DFT results

Formula	Space group	System	Functional	Result
NaInO2	R-3m	-	r2SCAN	magnetic moment 0.00 μB per atom
HfZnN₂	I4̄2d, tetragonal	-	r2SCAN+D3(BJ)	electron effective mass 0.61 electron masses
SnCo₃Ta₂	-	(101̄0)-oriented film, thickness t ≈ 13 Å (ordered-cell indices), Ir substitution at the outermost Co sites	HSE06	density of states within about 0.2 eV of the Fermi level 0.628 states/eV per atom
FrIF₆	R3̄, rhombohedral	-	HSE06	calculated band gap 5.28 eV
Ga₃Pd₂Ca	P6/mmm, hexagonal	-	r2SCAN	nearest neighbours (Pd–Ga) 2.62 Å; nearest neighbours (Ca–Pd) 3.11 Å
Os₂NaRb₃O₈	P3̄m1, trigonal	-	r2SCAN	largest spin moment within a sphere 0.65 μB
Pm-3m YMg(100) on Pm-3m ScF3(100)	-	-	r2SCAN+rVV10	shortest distance across 2.29 Å; interface dipole -1.05 eV
Mg(0001) coating on W-ended W₂B(001)	-	-	r2SCAN+rVV10	work of separation 2.83 J/m²; work of adhesion (at most twice the metal's surface energy) 1.33 J/m²; contact angle 0 degrees; spacing 2.38 Å
Zn₅Ir₆Zr	Cmmm, orthorhombic	-	r2SCAN	plasma frequency 5.53 eV; rms Fermi velocity 6.62 ×10⁵ m/s; resistivity times mean free path 11.2 ×10⁻¹⁶ Ω m²; lowest plasma frequency 5.14 eV; highest plasma frequency 6.03 eV; resistivity times mean free path along best axis 9.82 ×10⁻¹⁶ Ω m²
Pd3AgSb	P21/m	-	r2SCAN	elastic constant (C44) 17.3 GPa; elastic constant (C55) 17.6 GPa; elastic constant (C66) 36.5 GPa; elastic constant (C15) -7.8 GPa; elastic constant (C25) 6.8 GPa; elastic constant (C35) 5.2 GPa
Sc9Zr4Al11	Cmmm	-	r2SCAN	field gradient Vzz (Zr) -2.79 ×10²¹ V/m²; field gradient's asymmetry (Zr) 0.70; quadrupole coupling size (Zr) 11.9 MHz; highest NQR line (Zr) 3.29 MHz
SrPuN2	R-3m	-	r2SCAN	effective density of valence states at 300 K 6.4e+19 per cm³; distance to the next valence band of its spin 0.48 eV; distance to the valence top of the other spin 1.14 eV
6H-AlCaSi	-	-	r2SCAN	density 2.36 g/cm³; energy above competing phases -2 meV/atom; cohesive energy 3.89 eV/atom; states at Fermi level 0.32 per eV per atom
Pd₃MgP₂	C2/m, monoclinic	-	r2SCAN	states at the Fermi level per eV per atom of its element (Pd 4d) 0.23; states at the Fermi level per eV per atom of its element (P 3p) 0.33
C6H6AgBF4N4	Pc	-	r2SCAN+rVV10	mean Bader charge (Ag) 0.63 e; mean Bader charge (B) 2.52 e; mean Bader charge (C) 0.33 e; mean Bader charge (N) -0.81 e; mean Bader charge (H) 0.26 e; mean Bader charge (F) -0.87 e
BiCa₂SbO₆	R3, rhombohedral	n-type carriers	HSE06+SOC	Seebeck coefficient at 300 K (doping 1e+18 per cm³) -566 μV/K; Seebeck coefficient at 300 K (doping 1e+19 per cm³) -369 μV/K; Seebeck coefficient at 300 K (doping 1e+20 per cm³) -184 μV/K; Seebeck coefficient at 300 K (doping 1e+21 per cm³) -63 μV/K